DFT results

Within PBEsol, Cr12Ir3Rh intermetallic in Fm-3 is found to have a conventional cell volume of 771.7 Å³ and a number of formula units Z of 4.

Within r2SCAN, the lithium niobium manganese hydride Li6Nb4Mn5H30 in Imm2 is found to have a unit cell volume of 595.8 Å³, a number of atoms in the cell of 90 and a volume per atom of 6.620 Å³.

ScMgPdIn intermetallic in F-43m was studied in r2SCAN, where its conventional cell volume equals 296.3 Å³, its number of atoms in the cell equals 16 and its volume per atom equals 18.52 Å³.

Cs2OsO2Br4 in C2/m was studied in PBEsol, where its unit-cell volume equals 571.6 Å³ and its number of formula units Z equals 2.

RaBa12O6(O2)7 in I4/mmm was studied in r2SCAN, where its cell volume V (Z = 2) equals 1222 Å³ and its volume per atom equals 18.52 Å³.

Within LDA, SrS2 in I4/mcm is found to have a conventional cell volume (Z = 4) of 269.2 Å³.

GePb2C2 in R3m was studied in PET-OMAD-S (machine-learned potential), where its unit-cell volume (hexagonal axes, Z = 6) equals 550.8 Å³.

Within PET-OMAD-S+D3(BJ) (machine-learned potential), Al4As2PSb in I-4 is found to have a cell volume V of 367.3 Å³, a number of atoms in the cell of 16 and a volume per atom of 22.96 Å³.